Within r2SCAN with independent particles and HSE06's gap, where absorption reaches 1 per μm, La3YO6 in #148 (gap: HSE06, wavelength: 589, thickness: 500) (remark: 0.34 eV above the gap) is found to have an absorption onset (α = 1 μm⁻¹) of 5.72 eV.
Within r2SCAN+rVV10 with independent particles and HSE06's gap, where absorption reaches 1 per μm, Rb2LiNbS4 in #70 is found to have an absorption onset (α = 1 μm⁻¹) of 3.49 eV.